At the r2SCAN level, Ca2Ni12Cu5 (R-3m) shows a cell volume V (hexagonal axes) of 718.8 Å³ and a number of formula units Z of 3. According to r2SCAN, V7CrGa4N4 (P63mc) has a cell volume V (32 atoms) of 371.8 Å³. According to r2SCAN, Hg3Cd2Se5 (R-3m) has a cell volume V (hexagonal axes) of 706.8 Å³ and a number of atoms in the cell of 30. At the r2SCAN level, TiIrCuZn (F-43m) shows a cell volume V of 220.8 Å³ and a number of atoms in the cell of 16. At the PBEsol level, PtNiGe (I-4m2) shows a cell volume V (6 atoms) of 89.37 Å³ and a volume per atom of 14.89 Å³. According to PBEsol, La4CS2 (Cmmm) has a cell volume V of 374.6 Å³, a number of formula units Z of 2 and a volume per atom of 26.75 Å³. At the r2SCAN level, KRb2Cu3AsP (R3m) shows a cell volume V (hexagonal axes) of 623.2 Å³ and a number of atoms in the cell of 24. At the r2SCAN level, γ-TiCu shows a cell volume V of 56.57 Å³ and a number of atoms in the cell of 4. According to AM05, Pt2Si (I4/mmm) has a cell volume V (6 atoms) of 91.27 Å³. At the PBEsol level, Ta3W3C5 (Cm) shows a cell volume V (22 atoms) of 248.9 Å³. At the r2SCAN level, Co2PtNiSi4 (Pm) shows a cell volume V of 100.0 Å³, a number of formula units Z of 1 and a volume per atom of 12.50 Å³. At the LDA level, RuCu (P4/mmm) shows a cell volume V of 24.55 Å³ and a number of atoms in the cell of 2.